[DFT-r2SCAN] rhombohedral barium platinum aluminum phosphide (Ba2Pt6AlP) [R-3m]: electrons per atom (filled shells, Ba 5p) = 6.0, band centre from the Fermi level (filled shells, Ba 5p) = -13.36 eV, electrons per atom (filled shells, Pt 5d) = 9.1, band centre from the Fermi level (filled shells, Pt 5d) = -3.09 eV, electrons per atom (filled shells, Al 3p) = 2.4, band centre from the Fermi level (filled shells, Al 3p) = -3.33 eV